Computed values

crystal & symmetry & case & method & Seebeck coefficient calculated with AMSET at room temperature and a hole concentration of 10¹⁹ cm⁻³ [μV/K] \\
\hline
SrCaAuSb & P4/nmm & temperature: 300, bands: hse06, carriers: holes, doping: 19 & AMSET without the carriers' screening of phonons (r2SCAN's bands fitted to HSE06's, with spin-orbit coupling) & 294 \\
orthorhombic AlGa₄InN₆ & No. 25 & temperature: 300, bands: hse06, carriers: holes, doping: 19 & AMSET (r2SCAN's bands fitted to HSE06's, with spin-orbit coupling) & 322 \\